Computed values

Formula	Symmetry	Functional	Result
Pb$_{10}$O$_4$(BO$_3$)$_3$I$_3$	Cc	r²SCAN	conventional cell volume 2392 Å³; number of atoms in the cell 116
Al2PAs	F-43m	PET-OMAD-S (machine-learned potential)	cell volume V 1385 Å³; number of atoms in the cell 64